At the r2SCAN level, Mn2Cu5Au5 in C2/m shows an energy above hull of 43 meV/atom, a cohesive energy of 3.71 eV/atom, a states at Fermi level of 0.32 per eV per atom, an unenhanced Sommerfeld coefficient of 9.1 mJ/(mol K²), a density of 13.32 g/cm³ and a formation energy with spin-orbit coupling of -0.136 eV/atom. At the r2SCAN level, Mg2Pt5Si3 in Cmc21 shows an energy above hull of 56 meV/atom, a cohesive energy of 5.35 eV/atom, a states at Fermi level of 0.26 per eV per atom, an unenhanced Sommerfeld coefficient of 6.1 mJ/(mol K²), a density of 12.07 g/cm³ and a formation energy with spin-orbit coupling of -0.736 eV/atom. According to r2SCAN, orthorhombic Ni2Sc3Si2 in Pbcm has an energy above hull of 15 meV/atom, a cohesive energy of 5.19 eV/atom, a states at Fermi level of 0.78 per eV per atom, an unenhanced Sommerfeld coefficient of 12.88 mJ/(mol K²) and a density of 4.54 g/cm³. According to r2SCAN, orthorhombic FeCrHf in Imma has an energy above hull of 93 meV/atom, a cohesive energy of 4.87 eV/atom, a states at Fermi level of 0.66 per eV per atom, an unenhanced Sommerfeld coefficient of 4.65 mJ/(mol K²), a density of 10.57 g/cm³ and a formation energy with spin-orbit coupling of -0.039 eV/atom.